DFT results

Hf replacing La (Hf_La) in Zr2La2O7 (space group C2/m) (Δμ at the growth limit of lowest defect ΔHf) was studied in r2SCAN with HSE06 band edges, where its formation energy (charge +1, Fermi level at VBM) equals -3.54 eV, its formation energy (charge 0, Fermi level at VBM) equals 1.55 eV, its formation energy (charge -1, Fermi level at VBM) equals 7.18 eV, its formation energy (charge -2, Fermi level at VBM) equals 12.94 eV and its formation energy (charge -3, Fermi level at VBM) equals 19.27 eV.
Within r2SCAN with HSE06 band edges, a Zn interstitial (Zn_i) in ZnRb2H4 (space group Pnma) (chemical potentials set by the host's decomposition products) is found to have a formation energy (charge +2, Fermi level at VBM) of -2.02 eV, a formation energy (charge +1, Fermi level at VBM) of 0.34 eV, a formation energy (charge 0, Fermi level at VBM) of 2.72 eV, a formation energy (charge -1, Fermi level at VBM) of 7.38 eV and a formation energy (charge -2, Fermi level at VBM) of 13.13 eV.
Within r2SCAN with HSE06 band edges, N replacing O (N_O) in PtSm2BaO5 (space group P4/mbm) (Wyckoff site 8k, x = 0.36, y = 0.86, z = 0.26, growth conditions minimizing the defect formation energy) is found to have a formation energy (charge 0, Fermi level at VBM) of 3.22 eV and a formation energy (charge -1, Fermi level at VBM) of 4.86 eV.
Cl on O's site in WOF4 (space group I4) (in the growth that favours it most) was studied in r2SCAN+rVV10 with HSE06 band edges (remark: further charges may be stable), where its formation energy (charge +1, Fermi level at VBM) equals -2.83 eV.